DFT results

r²SCAN run on ZrHf₂B₄C [No. 166] finished: density = 9.77 g cm⁻³, energy relative to competing phases = 26 meV atom⁻¹, E_coh = 7.39 eV atom⁻¹, N(EF) = 0.10 per eV per atom
r2SCAN+rVV10 run on MgCN2 [I-42d] finished: density = 3.52 g cm⁻³, energy relative to competing phases = 538 meV atom⁻¹, E_coh = 5.03 eV atom⁻¹
r²SCAN run on Ge3SnO8 [Pmmm] finished: density = 6.413 g cm⁻³, ⟨dNN⟩ = 1.900 Å, a = 2.957 Å, b = 6.355 Å, lattice parameter c = 6.403 Å, mean bond length between the Sn site and its 6 nearest neighbours = 2.004 Å
r²SCAN run on Tl₂Ta₇C₆ [No. 164] finished: density = 14.49 g cm⁻³, energy relative to competing phases = 105 meV atom⁻¹, E_coh = 7.55 eV atom⁻¹, N(EF) = 0.27 per eV per atom
r²SCAN run on amorphous molybdenum-tungsten-nickel-silicon (38 at.% Mo, 18 at.% W, 13 at.% Ni and 31 at.% Si) (remark: a learned potential made the glass) finished: density = 9.996 g cm⁻³, average coordination number = 12.183, average distance between bonded atoms = 2.733 Å, formation energy per atom = -0.073 eV atom⁻¹
r²SCAN run on Ti₂La₃N₆ [No. 139] finished: density = 6.19 g cm⁻³, energy relative to competing phases = -62 meV atom⁻¹, E_coh = 6.17 eV atom⁻¹, N(EF) = 0.24 per eV per atom
r2SCAN+rVV10 run on non-crystalline Nb-La-Zr-O (cation ratio Nb:La:Zr = 35:34:31) (remark: a learned potential made the glass) finished: density = 5.51 g cm⁻³
r2SCAN+rVV10 run on amorphous Nb67Ti20Pb13 oxide (remark: a learned potential made the glass) finished: density = 4.74 g cm⁻³
r2SCAN+rVV10 run on Sn₂Al₃Ru₈Ta₃ [No. 221] finished: density = 11.70 g cm⁻³, energy relative to competing phases = 19 meV atom⁻¹, E_coh = 6.68 eV atom⁻¹, N(EF) = 0.02 per eV per atom
r2SCAN+U run on AlBe₃CuO₅ [No. 160] finished: density = 4.10 g cm⁻³, energy relative to competing phases = 5 meV atom⁻¹
r²SCAN run on Zr2Co3RhIn2 [Pn-3m] finished: density = 8.94 g cm⁻³, energy relative to competing phases = 4 meV atom⁻¹, E_coh = 4.91 eV atom⁻¹, N(EF) = 0.31 per eV per atom
r²SCAN run on Sn₁₅Y₁₆ [No. 25], spin polarization neglected finished: density = 6.08 g cm⁻³, E_coh = 4.50 eV atom⁻¹, N(EF) = 0.59 per eV per atom